When Co3RuAl4 [P4/mmm] is calculated with r²SCAN, the ρλ product along the least favorable axis is 20.1 ×10⁻¹⁶ Ω m².
We ran PET-OMAD-S (machine-learned potential) on stannite-type Cu$_{2}$ZnSiTe$_{4}$ (ε_[110] = -0.75%, uniaxial) and found that its lowest optical phonon frequency at Γ (imaginary shown as negative) is 50.51 cm^-1.
We ran r²SCAN on orthorhombic Zr$_{4}$NiRu$_{3}$ [Pmmm] and found that its ρλ product along the least favorable axis is 32.8 ×10⁻¹⁶ Ω m².